Computed values

[r2SCAN] tetragonal In₂Al₂NAs₃ (P4̄m2): cell volume (Z = 1) = 176.3 Å³
[LDA] tetragonal Cs₂SiCl₄Br₂ (I4/mmm): cell volume (18 atoms) = 501.3 Å³, volume per atom = 27.85 Å³
[r2SCAN+rVV10] Ga5O6N (C2/m): unit cell volume = 515.5 Å³, number of atoms in the cell = 48, volume per atom = 10.74 Å³
[PBEsol+D3(BJ)-ATM] rhombohedral ordered Ge₀.₇₅Si₀.₂₅ (R3m): unit cell volume (hexagonal axes) = 258.3 Å³, number of atoms in the cell = 12
[r2SCAN+rVV10] orthorhombic Ti₂V₃P₅ (C222₁): volume of the conventional unit cell = 591.6 Å³, number of atoms in the cell = 40, volume per atom = 14.79 Å³
[HSE06] tetragonal AgCuZnSnTe₄ (I4̄): conventional cell volume = 490.2 Å³, number of formula units Z = 2
[r2SCAN] tetragonal PrNi₂P₂ (I4/mmm): volume of the conventional unit cell (Z = 2) = 150.3 Å³
[r2SCAN+rVV10] orthorhombic NbO₂(ClO₂) (Ima2): unit cell volume = 348.5 Å³, number of atoms in the cell = 24, volume per atom = 14.52 Å³
[AM05+U] rhombohedral Pb₄ZnS₂Se₃ (R3̄m): conventional cell volume (hexagonal axes, 30 atoms) = 754.7 Å³
[r2SCAN] LaSc7Au8Ge8 (P3m1): cell volume = 463.7 Å³, number of atoms in the cell = 24
[r2SCAN] tetragonal CsK₂Mg₂F₇ (I4/mmm): volume of the conventional unit cell (Z = 2) = 356.9 Å³, volume per atom = 14.87 Å³
[PET-MAD-S 1.6 (machine-learned potential)] orthorhombic Ge₃Hf₃N₈ (Imm2): cell volume V (Z = 2) = 330.6 Å³
[PET-OMat-S (machine-learned potential)] tetragonal ScYN₂ (P4mm): conventional cell volume (Z = 3) = 158.8 Å³
[r2SCAN] cubic Hg (Pm3̄m): volume of the conventional unit cell = 27.19 Å³, number of atoms in the cell = 1
[r2SCAN] K3PaV2O8 (C2/m): unit-cell volume = 464.5 Å³, number of atoms in the cell = 28, volume per atom = 16.59 Å³
[HSE06] triclinic Li₂CoP₄O₁₂ (P1̄): cell volume (19 atoms) = 256.3 Å³
[r2SCAN] GaSc2N3 (Imm2): unit cell volume = 161.9 Å³, number of atoms in the cell = 12, volume per atom = 13.49 Å³
[PET-MAD-S 1.6 (machine-learned potential)] tetragonal Sn₄C₃Ge (I4̄2m): volume of the unit cell (16 atoms) = 299.5 Å³, volume per atom = 18.72 Å³
[HSE06] cubic Cs₂KAsF₆ (Fm3̄m): cell volume V = 808.8 Å³, number of formula units Z = 4, volume per atom = 20.22 Å³
[PET-OMAD-S (machine-learned potential)] Zr3CN (R3c): cell volume (hexagonal axes, 30 atoms) = 436.1 Å³, volume per atom = 14.54 Å³
[r2SCAN+U+rVV10] Cs3CoBr5 (I4/mcm): volume of the unit cell (Z = 4) = 1358 Å³
[HSE06] LaInN2 (Pna21): unit cell volume (Z = 4) = 292.8 Å³, volume per atom = 18.30 Å³
[SevenNet-0+D3(BJ) (machine-learned potential)] monoclinic Sr₂P₂O₇ (C2/m): unit cell volume = 325.8 Å³, number of formula units Z = 2
[r2SCAN] triclinic LiB₂O₃ (P1̄): unit cell volume (Z = 2) = 118.8 Å³, volume per atom = 9.900 Å³
[PBEsol] CaZrP2O8 (C2/m): unit cell volume (Z = 2) = 315.8 Å³, volume per atom = 13.16 Å³
[PET-MAD-S 1.6 (machine-learned potential)] Cs4Mg2Pb2AsP3 (Fmm2): unit cell volume = 1585 Å³, number of formula units Z = 4, volume per atom = 33.01 Å³
[r2SCAN] monoclinic Zr₅NbB₅ (C2/m): cell volume (Z = 2) = 337.6 Å³
[HSE12] orthorhombic Rh₂GaAs (Pmc2₁): unit cell volume = 120.0 Å³, number of atoms in the cell = 8, volume per atom = 15.00 Å³
[r2SCAN+rVV10] triclinic C₁₅H₁₂MoN₂O₆ (P1̄): volume of the conventional unit cell (72 atoms) = 712.8 Å³, volume per atom = 9.900 Å³
[r2SCAN+rVV10] hexagonal TaCo₂As₃ (P6̄): unit cell volume = 274.3 Å³, number of atoms in the cell = 18
[r2SCANh] tetragonal SrB₂C₂ (I4/mcm): volume of the unit cell = 237.0 Å³, number of formula units Z = 4, volume per atom = 11.85 Å³
[PBE] Sr3Os2O9 (R-3m): unit cell volume (hexagonal axes, Z = 3) = 542.2 Å³, volume per atom = 12.91 Å³